{"formula": "cubic IrMoTa2", "sg": "Fm-3m, No. 225", "xc": "DFT-PBEsol", "unit cell volume [Å³]": 256.3, "number of formula units Z": 4}
{"formula": "tetragonal strontium manganate(VI) (SrMnO4)", "sg": "I4_1/a, No. 88", "xc": "DFT (r2SCAN)", "cell volume (Z = 4) [Å³]": 329.3, "volume per atom [Å³]": 13.72}